Calculated properties

When KGeSb [Pnma] is calculated with r2SCAN's bands fitted to HSE06's (with spin-orbit coupling), the HSE06+SOC band gap of the bands used is 1.66 eV. We ran r2SCAN+rVV10 on lithium aluminum bromide (LiAlBr4) [No. 82] and found that its atomic volume is 29.7 A^3/atom. When C15H17BrN2O4 [No. 4] is calculated with r2SCAN+rVV10, the main component V_zz of the EFG tensor at Br is 70.6 ×10²¹ V/m², the Br-site field-gradient asymmetry parameter is 0.02, the absolute value of the nuclear quadrupole coupling constant of bromine is 527 MHz and the frequency of the uppermost Br NQR line is 264 MHz. When calcium chloride (010) [Pnnm] deposited on gold(I) iodide (001) [P4_2/ncm], lattice match 2 is calculated with r2SCAN+rVV10 with HSE06 band edges, the valence band offset E_v(CaCl2) − E_v(AuI) is -3.56 eV and the conduction band offset E_c(CaCl2) − E_c(AuI) is 1.38 eV. When electrons in Sr2AgO2F [No. 166] is calculated with HSE06 + spin-orbit coupling, the maximum power factor per unit relaxation time (PF/τ) at 300 K is 3.8 ×10¹⁰ W/(m K² s) and the maximum power factor per unit relaxation time (PF/τ) at 900 K is 26 ×10¹⁰ W/(m K² s). When Ti6InGa [P-6m2] is calculated with GGA-PBEsol (remark: doubtful), the resistivity ρ at 300 K is 67.1 micro-ohm cm. We ran r²SCAN on La3CuGa10 [Pmmm] (remark: metallic, and in good metals electrons carry most of the heat) and found that its B/G is 1.42, its longitudinal sound velocity v_L is 4.72 km/s, its v_t is 2.85 km/s, its mean sound speed is 3.15 km/s, its Debye temperature (Θ_D) is 341 K and its κ_min is 0.77 W m-1 K-1. When Rb2Ag2US4 [No. 12] is calculated with r2SCAN+rVV10, the total magnetic moment per atom is 0.22 μB/atom. We ran rVV10 on a sheet of TiSnPtS6 [R3] (2 layers) and found that its cleavage energy E_cl is 0.40 J/m². When TaW3Se8 [No. 187] ((0001)-plane biaxial strain: +1.6%) is calculated with GFN1-xTB (tight binding), the atomic volume is 19.2 A^3/atom. When C6H6N2O2 [P21/c] is calculated with r2SCAN+rVV10 shifted to the HSE06 gap, the theoretical absorption onset energy minus bandgap is 0.13 eV, the optical absorption edge at 10 μm⁻¹ (direct transitions only) is 2.83 eV, the direct-transition absorption coefficient α(589 nm) is 0.00 per μm and the theoretical maximum power conversion efficiency of a 0.5 μm thick solar cell from direct absorption is 17.3 %. When lanthanum chromite (100) [Pnma] deposited on lanthanum gallate (100) [Pnma] is calculated with r2SCAN+rVV10 with HSE06 band edges, the valence band offset E_v(LaCrO3) − E_v(LaGaO3) is 0.946 eV and the conduction band offset E_c(LaCrO3) − E_c(LaGaO3) is -0.152 eV. We ran r2SCAN + spin-orbit coupling on holes in La2YScS6 [No. 14] and found that its absolute Seebeck coefficient S(T = 300 K) at doping level N = 1e+18 cm⁻³ is 457 μV K⁻¹, its absolute Seebeck coefficient S(T = 300 K) at doping level N = 1e+19 cm⁻³ is 263 μV K⁻¹, its absolute Seebeck coefficient S(T = 300 K) at doping level N = 1e+20 cm⁻³ is 103 μV K⁻¹ and its absolute Seebeck coefficient S(T = 300 K) at doping level N = 1e+21 cm⁻³ is 45 μV K⁻¹. When SrZnFe(PO4)2 [No. 2] is calculated with r2SCAN+U, the formation energy from the elements is -2.55 eV per atom. When CuInTe2 [R3m] is calculated with r2SCAN+rVV10, the Re(ε) at 633 nm is 8.9 and the imaginary relative permittivity (2nk) at 633 nm is 5.5. When Sc2ZrIn3 [No. 123] is calculated with r²SCAN, the resistivity–mean free path product along the worst axis is 26.2 ×10⁻¹⁶ Ω m².